{"formula": "Cu1 Mg3 S3 Se1", "sg": "Cm, #8", "xc": "HSE06", "unit cell volume [Å³]": 357.1, "number of formula units Z": 2}
{"formula": "Zr3Li3Cu2", "sg": "P-62m", "xc": "HSEsol", "unit cell volume [Å³]": 145.5, "number of atoms in the cell": 8}
{"formula": "La1 S1 Se1 Y1", "sg": "R3m, #160", "xc": "r2SCAN", "unit cell volume (hexagonal axes, 12 atoms) [Å³]": 296.4, "volume per atom [Å³]": 24.70}
{"formula": "Sr2TiTaO6", "sg": "P4/mmm", "xc": "WC", "unit cell volume [Å³]": 125.1, "number of atoms in the cell": 10}
{"formula": "Hf2Zr2SnO10", "sg": "R-3m", "xc": "PBEsol", "unit cell volume (hexagonal axes) [Å³]": 486.2, "number of formula units Z": 3}
{"formula": "Cd1 Ni2 Sc1", "sg": "Fm-3m, #225", "xc": "revTPSS", "unit cell volume (Z = 4) [Å³]": 235.2}
{"formula": "Hg2 P2 Sr1", "sg": "P-3m1, #164", "xc": "PBEsol", "unit cell volume (5 atoms) [Å³]": 117.4}
{"formula": "HfSiO4", "sg": "I41/amd", "xc": "LDA", "unit cell volume (24 atoms) [Å³]": 251.5}
{"formula": "Ag1 Ti1", "sg": "P-3m1, #164", "xc": "r2SCAN", "unit cell volume (4 atoms) [Å³]": 69.48}
{"formula": "Pb2 S1 Se5 Sn4", "sg": "Cm, #8", "xc": "SCAN", "unit cell volume [Å³]": 672.5, "number of formula units Z": 2}
{"formula": "CaCu2O2", "sg": "Pnma", "xc": "r2SCAN", "unit cell volume (20 atoms) [Å³]": 272.8}
{"formula": "Co1 Nb1 Si1", "sg": "R-3m, #166", "xc": "SevenNet-l3i5 (machine-learned potential)", "unit cell volume (hexagonal axes) [Å³]": 275.3, "number of formula units Z": 6, "volume per atom [Å³]": 15.29}
{"formula": "Cu1 Ge2 O5 Zr1", "sg": "P3m1, #156", "xc": "rev-vdW-DF2", "unit cell volume (Z = 1) [Å³]": 134.0}
{"formula": "RbOH", "sg": "Cmc21", "xc": "r2SCAN+rVV10", "unit cell volume [Å³]": 183.1, "number of formula units Z": 4}
{"formula": "ε-TaN", "sg": "P-62m, #189", "xc": "PET-OMat-S (machine-learned potential)", "unit cell volume [Å³]": 69.34, "number of atoms in the cell": 6}
{"formula": "Ba1 Bi1 P1 Sr2", "sg": "P4/mmm, #123", "xc": "AM05", "unit cell volume (Z = 1) [Å³]": 198.3}
{"formula": "CrB-type YGe", "sg": "Cmcm", "xc": "r2SCAN", "unit cell volume (Z = 4) [Å³]": 181.8, "volume per atom [Å³]": 22.73}
{"formula": "N1 Nd3 Sr1", "sg": "Pm-3m, #221", "xc": "PBEsol", "unit cell volume [Å³]": 131.0, "number of formula units Z": 1}
{"formula": "Ga2 Ir3 Y1", "sg": "P6/mmm, #191", "xc": "r2SCAN", "unit cell volume (Z = 1) [Å³]": 102.2}
{"formula": "alpha-quartz SiO2", "xc": "rigid-ion Morse (force field)", "unit cell volume (Z = 3) [Å³]": 114.1}
{"formula": "GeCrTe3", "sg": "R-3", "xc": "PBE+D3(BJ)", "unit cell volume (hexagonal axes) [Å³]": 794.7, "number of formula units Z": 6}
{"formula": "ilmenite-type NaNbO3", "xc": "SevenNet-0 (machine-learned potential)", "unit cell volume (hexagonal axes) [Å³]": 405.1, "number of atoms in the cell": 30}
{"formula": "Ga1 Na3 O8 P2", "sg": "P-1, #2", "xc": "r2SCAN", "unit cell volume (Z = 4) [Å³]": 678.7, "volume per atom [Å³]": 12.12}
{"formula": "O7 Pa2 Po1", "sg": "R-3m, #166", "xc": "r2SCAN", "unit cell volume (hexagonal axes, Z = 3) [Å³]": 405.9}
{"formula": "As4 Ni2 Pd2 Ti2 Zr1", "sg": "Pm, #6", "xc": "r2SCAN", "unit cell volume [Å³]": 178.0, "number of formula units Z": 1}
{"formula": "MgZn4Te4S", "sg": "I-4", "xc": "HSE06", "unit cell volume [Å³]": 555.5, "number of formula units Z": 2, "volume per atom [Å³]": 27.78}
{"formula": "O2 Se6 Si1 Sn3", "sg": "C222, #21", "xc": "r2SCAN", "unit cell volume [Å³]": 537.1, "number of formula units Z": 2}
{"formula": "O8 Te3 Zn2", "sg": "C2/c, #15", "xc": "revPBE", "remark": "it relaxed far from the starting structure", "unit cell volume (Z = 4) [Å³]": 947.4}
{"formula": "Sb1 Se2 Tl1", "sg": "R-3m, #166", "xc": "PET-OMat-S (machine-learned potential)", "unit cell volume (hexagonal axes) [Å³]": 352.2, "number of atoms in the cell": 12, "volume per atom [Å³]": 29.35}
{"formula": "Pt2 Sn2 Sr3", "sg": "Pbcm, #57", "xc": "r2SCAN", "unit cell volume [Å³]": 772.0, "number of formula units Z": 4}
{"formula": "Hf7 Si1", "sg": "Im-3m, #229", "xc": "r2SCAN", "unit cell volume [Å³]": 335.2, "number of atoms in the cell": 16}
{"formula": "NaInCl4", "sg": "R-3m", "xc": "PET-MAD-S 1.6 (machine-learned potential)", "unit cell volume (hexagonal axes) [Å³]": 432.4, "number of atoms in the cell": 18, "volume per atom [Å³]": 24.02}